Calculated properties

With r²SCAN, we obtain for Th2S5 in Pbcn a B/G of 2.08, a longitudinal speed of sound of 4.91 km s⁻¹, a transverse speed of sound of 2.66 km s⁻¹, a mean acoustic wave velocity of 2.96 km s⁻¹, a θ_Debye of 318 K and a lower limit of lattice thermal conductivity of 0.74 W m-1 K-1.
With r²SCAN, we obtain for an excess electron self-trapped as a small polaron in SrCu2O4 in I41/a (remark: no self-trapped carrier was found) an energy gain upon self-trapping of 0.00 eV.
Calculations on AuAlSnTe4 in I-4 (temperature: 600, bands: hse06, carriers: holes, doping: 19) with AMSET without the carriers' screening of phonons (r2SCAN's bands fitted to HSE06's, with spin-orbit coupling) yield a p-type carrier mobility at 600 K computed with AMSET of 118 cm2/V·s, an AMSET hole mobility along the second-best axis at 600 K of 135 cm2/V·s, a ratio of POP to total scattering rate for holes in the pristine crystal at T = 600 K of 89 %, a hole POP scattering rate at 600 K (undoped crystal) of 38.5 per ps, a hole mobility at p = 10¹⁹ cm⁻³ and 600 K (AMSET) of 79 cm2/V·s and a hole conductivity σp from AMSET (10¹⁹ holes/cm³, 600 K) of 126 S/cm.
Calculations on CaCoS2O8 in C2/m with PET-OMat-S (machine-learned potential) (remark: without LO-TO splitting) yield an ω_max(Γ) of 1164 1/cm.
With r²SCAN, we obtain for Fe6Ni2Pt in C2/m a closest Fe–Ni contact distance of 2.44 Å, a first-neighbor distance r(Fe–Fe) of 2.48 Å and a closest Fe–Pt contact distance of 2.55 Å.
With r2SCAN+rVV10 with HSE06 band edges, we obtain for a fcc Ac(111)/anti-Ruddlesden–Popper Ca4Bi2O(001) stack (remark: this method failed a lab check: a barrier's change between two metals on one substrate) an n-type Schottky barrier of -0.0644 eV and a p-type Schottky barrier of 0.987 eV.
With r²SCAN, we obtain for YNi2Si in Pnma an electric field gradient Vzz at Y of 6.15 ×10²¹ V/m², a (Vxx − Vyy)/Vzz at the Y site of 0.40, an electric field gradient Vzz at Ni of -2.32 ×10²¹ V/m², a (Vxx − Vyy)/Vzz at the Ni site of 0.51, a Ni quadrupolar coupling constant CQ (absolute value) of 9.08 MHz and a highest-frequency Ni NQR line of 4.74 MHz.
With r2SCAN shifted to the HSE06 gap, we obtain for NaIrF6 in R-3 a calculated absorption onset energy minus bandgap of 0.00 eV, a photon energy hν at the 10 per micron onset of direct absorption of 2.04 eV and a maximum theoretical PV efficiency for a 0.5-micrometer-thick absorber (direct absorption only) of 8.0 %.
With r²SCAN, we obtain for MgCrO4 in Cmcm a κ_lat along the a axis at room temperature from the phonon Boltzmann equation in r2SCAN of 13.30 W m-1 K-1, a lattice thermal cond. κ_latt ∥ b (T = 300 K, r2SCAN, Boltzmann eq.) of 8.29 W m-1 K-1, a c-axis lattice thermal conductivity at room temperature from the Boltzmann transport equation with r2SCAN of 7.32 W m-1 K-1, a phonon mean free path at which the normalized cumulative κL reaches 0.5 (BTE with r2SCAN, T = 300 K) of 22.7 nm, an average lattice thermal conductivity κL at room temperature without isotope scattering (Boltzmann transport equation, r2SCAN) of 9.73 W m-1 K-1 and a four-phonon contribution to the total scattering rate of heat-carrying phonons at room temperature (BTE, r2SCAN) of 8.4 %.
Calculations on AgMg(CO3)2 in P-1 with r²SCAN yield a calculated smallest direct band-gap energy Eg,dir of 0.80 eV.
With r2SCAN+U+rVV10, we obtain for RbTl2TiBr6 in P-1 a local magnetic moment on Ti of 0.88 Bohr magnetons.
Calculations on Sr3Cu2Ga7 in R-3m with r²SCAN yield a Sr 4d partial density of states at the Fermi level per eV per Sr atom of 0.40, a Cu 3d partial density of states at the Fermi level per eV per Cu atom of 0.093, a Ga 4s partial density of states at the Fermi level per eV per Ga atom of 0.059 and a Ga 4p partial density of states at the Fermi level per eV per Ga atom of 0.35.